Calculated properties

Zn2InSb2 [P-3m1]
functional: r2SCAN+rVV10
energy above hull: 68 meV/atom
cohesive energy: 2.36 eV/atom
states at Fermi level: 0.32 per eV per atom
unenhanced Sommerfeld coefficient: 3.80 mJ/(mol K²)
density: 6.63 g/cm³
formation energy with spin-orbit coupling: -0.035 eV/atom

V4O7F5 [C2]
functional: r2SCAN+U
energy above hull: 23 meV/atom
states at Fermi level: 0.21 per eV per atom
unenhanced Sommerfeld coefficient: 8.0 mJ/(mol K²)
density: 3.55 g/cm³

ZrFeSi [P4/nmm]
functional: PBEsol+DMFT
electronic heat capacity coefficient γ: 4.047 mJ/(mol K²)

Ag3Sn with Fe on 2 of 18 Ag sites
functional: r2SCAN
remark: it fails the test of stability
volume change on forming from the elements: -4.99 %
heat of formation: 0.0515 eV/atom
energy above competing phases: 0.063 eV/atom

YMgAlGe2 [P3m1]
functional: r2SCAN
energy above hull: 0.0 meV/atom
cohesive energy: 4.02 eV/atom
states at Fermi level: 0.13 per eV per atom
unenhanced Sommerfeld coefficient: 1.50 mJ/(mol K²)
density: 4.36 g/cm³

Ag2Te [P212121]
functional: PBEsol
lowest optical phonon at the zone centre (negative if imaginary): 26.36 cm⁻¹
mean linear thermal expansion coefficient at 300 K: 17.80 10⁻⁶/K
mean Grüneisen parameter at 300 K: 1.919
heat capacity at constant pressure at 300 K: 75.60 J/(mol K)
entropy at 298.15 K: 144.39 J/(mol K)
experimental value: Ag2Te (P21/c): heat capacity 88.7 J/(mol K) (298 K), standard entropy 154.8 J/(mol K) (298 K)

Nb3Rh2In3 [P-62m]
functional: r2SCAN
energy above hull: 76 meV/atom
cohesive energy: 4.95 eV/atom
states at Fermi level: 0.42 per eV per atom
unenhanced Sommerfeld coefficient: 8.00 mJ/(mol K²)
density: 9.45 g/cm³

tetragonal Mn3Ge [I4/mmm]
functional: r2SCAN
energy above hull: 0.0 meV/atom
cohesive energy: 3.55 eV/atom
states at Fermi level: 0.48 per eV per atom
unenhanced Sommerfeld coefficient: 4.52 mJ/(mol K²)
density: 7.68 g/cm³
experimental value: Mn3Ge (phase not stated): Sommerfeld coefficient 22.48 mJ/(mol K²) (single crystal, fit over 2-15 K, low-temperature specific heat)

KZr2Te6 [Amm2]
functional: r2SCAN+rVV10
energy above hull: 0.0 meV/atom
cohesive energy: 4.07 eV/atom
states at Fermi level: 0.13 per eV per atom
unenhanced Sommerfeld coefficient: 2.88 mJ/(mol K²)
density: 5.82 g/cm³
formation energy with spin-orbit coupling: -0.960 eV/atom

Ca3Pd5Zn2 [P4/mbm]
functional: r2SCAN
energy above hull: 81 meV/atom
cohesive energy: 3.61 eV/atom
states at Fermi level: 0.40 per eV per atom
unenhanced Sommerfeld coefficient: 9.4 mJ/(mol K²)
density: 6.87 g/cm³

InGaAlSb3 [Imm2]
functional: r2SCAN+rVV10
vibrational entropy (50 K): 37.2 J/(mol K)
vibrational entropy (100 K): 91.2 J/(mol K)
vibrational entropy (200 K): 172.8 J/(mol K)
vibrational entropy (298 K): 228.0 J/(mol K)
vibrational entropy (600 K): 329.4 J/(mol K)
vibrational entropy (1000 K): 405.0 J/(mol K)

Sc2MgHf [P4/mmm]
functional: r2SCAN
energy above hull: 5 meV/atom
cohesive energy: 4.05 eV/atom
states at Fermi level: 0.88 per eV per atom
unenhanced Sommerfeld coefficient: 8.24 mJ/(mol K²)
density: 5.19 g/cm³
formation energy with spin-orbit coupling: -0.022 eV/atom

BaMg2Au2Ga2 [R-3m]
functional: r2SCAN
energy above hull: 29 meV/atom
cohesive energy: 3.14 eV/atom
states at Fermi level: 0.58 per eV per atom
unenhanced Sommerfeld coefficient: 9.66 mJ/(mol K²)
density: 7.35 g/cm³
formation energy with spin-orbit coupling: -0.591 eV/atom

IrCoNi2Si2 [P4mm]
functional: PBEsol+DMFT
electronic heat capacity coefficient γ: 24.684 mJ/(mol K²)

LaPtCu [P63/mmc]
functional: r2SCAN
energy above hull: 36 meV/atom
cohesive energy: 5.31 eV/atom
states at Fermi level: 0.59 per eV per atom
unenhanced Sommerfeld coefficient: 4.20 mJ/(mol K²)
density: 10.22 g/cm³
formation energy with spin-orbit coupling: -0.790 eV/atom

CaPbTe2 [R-3m]
functional: r2SCAN
entropy at 298.15 K: 191.08 J/(mol K)